Computed values

According to PBE0, Mn3FeSn2F12 (C2) has a largest single-site spin moment (m_max) of 4.428 Bohr magnetons.